{"compound": "Lu1 Tl3", "space_group": "Pm-3m", "method": "rSCAN", "conventional cell volume (Z = 1) [Å³]": 103.0, "volume per atom [Å³]": 25.74}
{"compound": "TeO2", "space_group": "P42/mnm", "method": "SevenNet-l3i5 (machine-learned potential)", "conventional cell volume (Z = 2) [Å³]": 88.76}
{"compound": "CoRuSi3", "space_group": "P-4c2", "method": "r²SCAN", "conventional cell volume (20 atoms) [Å³]": 259.2}
{"compound": "Fe1 Ge1 La1", "space_group": "P-1", "method": "r²SCAN", "conventional cell volume (Z = 2) [Å³]": 134.0, "volume per atom [Å³]": 22.33}